Computed values

[PET-MAD-S 1.6 (machine-learned potential)] orthorhombic In₄PAs₃ (space group Amm2, No. 38): cell volume = 443.5 Å³, number of formula units Z = 2
[DFT-r2SCAN] cubic PbAuAc (space group F-43m, No. 216): unit cell volume (12 atoms) = 379.7 Å³
[PET-MAD-S 1.6 (machine-learned potential)] kesterite-type ZnAg₂GeS₄: unit-cell volume (16 atoms) = 343.8 Å³
[vdW-DF-C09] antifluorite Li₂Se: cell volume V (Z = 4) = 216.4 Å³
[optPBE-vdW] tetragonal BiZrMg (space group P4/nmm, No. 129): unit cell volume (Z = 2) = 149.1 Å³
[DFT-r2SCAN] orthorhombic RhYSi (space group Pnma, No. 62): unit cell volume = 215.8 Å³, number of atoms in the cell = 12, volume per atom = 17.98 Å³
[MACE-MPA-0 (machine-learned potential)] orthorhombic ZrHf₃CN₃ (space group Pmmm, No. 47): cell volume = 95.36 Å³, number of atoms in the cell = 8, volume per atom = 11.92 Å³
[DFT-r2SCAN] tetragonal InTl₅Dy₂ (space group I4/mmm, No. 139): volume of the unit cell = 415.7 Å³, number of formula units Z = 2, volume per atom = 25.98 Å³
[DFT-r2SCAN] PTaO4 (space group Cmmm): conventional cell volume = 113.8 Å³, number of atoms in the cell = 12
[MACE-MPA-0 (machine-learned potential)] orthorhombic Bi₂TiSb (space group Cmc2₁, No. 36): unit-cell volume = 405.3 Å³, number of atoms in the cell = 16
[r²SCAN+U] triclinic Ti₈Gd₇O₂₆ (space group P1, No. 1): unit cell volume (41 atoms) = 534.6 Å³, volume per atom = 13.04 Å³
[DFT-PBEsol] fcc Ru: unit cell volume (4 atoms) = 53.51 Å³
[AM05] rhombohedral AlGaSb₂ (space group R3m, No. 160): unit cell volume (hexagonal axes) = 348.1 Å³, number of formula units Z = 3
[CHGNet 0.3.0+D3(BJ) (machine-learned potential)] orthorhombic NaH₃O₂ (space group Pbca, No. 61): volume of the unit cell (48 atoms) = 417.1 Å³, volume per atom = 8.689 Å³
[PET-MAD-S 1.6 (machine-learned potential)] orthorhombic Sn₂PbCaO₆ (space group Pmm2, No. 25): volume of the conventional unit cell (10 atoms) = 134.7 Å³, volume per atom = 13.47 Å³
[GFN1-xTB (tight binding)] tetragonal AgCuI₂ (space group P-4m2, No. 115): conventional cell volume = 130.6 Å³, number of atoms in the cell = 4
[DFT-HSE06] tetragonal Ga₂AgKS₄ (space group I-42m, No. 121): cell volume V = 384.9 Å³, number of atoms in the cell = 16
[r²SCAN+U+rVV10] monoclinic Ti₂KCl₇ (space group P2₁/m, No. 11): cell volume = 499.0 Å³, number of atoms in the cell = 20
[DFT-PBEsol] rock-salt ZrN (space group Fm-3m, No. 225): volume of the unit cell = 94.35 Å³, number of formula units Z = 4
[DFT-PBEsol] matlockite-type SrFI: unit-cell volume = 157.2 Å³, number of atoms in the cell = 6
[DFT-HSE06] trigonal Hg₄Pb₄Se₇S (space group P3m1, No. 156): unit cell volume = 475.0 Å³, number of atoms in the cell = 16, volume per atom = 29.69 Å³
[r²SCAN+rVV10] NaLiAc2Te4 (space group P2/m): unit cell volume = 280.1 Å³, number of formula units Z = 1
[vdW-DF2] triclinic Sc₂ZnSeTe₃ (space group P1, No. 1): unit cell volume = 254.1 Å³, number of atoms in the cell = 7
[MACE-MPA-0 (machine-learned potential)] orthorhombic Pt₃ReO₆ (space group Cmmm, No. 65): conventional cell volume (Z = 2) = 238.6 Å³, volume per atom = 11.93 Å³
[DFT-PBE] InCuAl2O4 (space group P-6m2): volume of the unit cell = 89.59 Å³, number of atoms in the cell = 8
[DFT-r2SCAN] ScAlGe (space group P4/nmm): volume of the unit cell = 107.6 Å³, number of atoms in the cell = 6
[DFT-r2SCAN] cubic CuCo₃N (space group Pm-3m, No. 221): unit-cell volume (5 atoms) = 51.55 Å³
[r²SCAN+rVV10] Mg5SiSb2 (space group R-3m): cell volume V (hexagonal axes) = 577.7 Å³, number of formula units Z = 3
[r²SCAN+rVV10] triclinic Os₂Sb₃AsTe₂ (space group P-1, No. 2): unit cell volume (16 atoms) = 390.7 Å³
[PET-MAD-S 1.6 (machine-learned potential)] V₂Ta Laves phase (space group Fd-3m, No. 227): unit cell volume = 357.9 Å³, number of formula units Z = 8, volume per atom = 14.91 Å³
[HSEsol] AgAuI2 (space group C2/c): volume of the conventional unit cell = 521.9 Å³, number of atoms in the cell = 16
[r²SCAN+rVV10] tetragonal Al₅CuY (space group P4/mmm, No. 123): cell volume V (7 atoms) = 123.3 Å³, volume per atom = 17.61 Å³